| Crystal | Symmetry | Functional | Remark | Net moment [μB per formula unit] |
|---|---|---|---|---|
| cubic C1 Zn2 | Pn-3m, No. 224 | r2SCAN | - | 0.00 |
| monoclinic Co1 Ni1 Pt1 | P2/m, No. 10 | PBE | - | 2.82 |
| pyrochlore NaSbO3 | - | PBE | - | 0.00 |
| 2H-WTe2 | P63/mmc | r2SCAN+rVV10 | - | 0.00 |
| trigonal Ir3 K1 O6 | P-31m, No. 162 | r2SCAN | the magnetic order is undecided | 0.67 |
| monoclinic Ni2 Y3 | C2/m, No. 12 | r2SCAN | - | 0.37 |
| rhombohedral Fe2 I1 Li1 O6 | R3, No. 146 | PBEsol | - | 0.00 |
| tetragonal Cd1 Fe2 Ti1 | P4/mmm, No. 123 | HSE06 | doubtful; another spin order may be lower | 4.19 |
| orthorhombic Al3 Ge1 Mg1 N5 | Pmn2_1, No. 31 | r2SCAN | - | 0.00 |
| tetragonal Co2 Ge3 S4 Se4 | I-4, No. 82 | r2SCAN | - | 0.00 |
| cubic Au3 Mn1 | Pm-3m, No. 221 | SCAN+rVV10 | not the ground state | 4.65 |
| orthorhombic B3 La1 Ni1 O7 | Cmme, No. 67 | r2SCAN+U | - | 0.00 |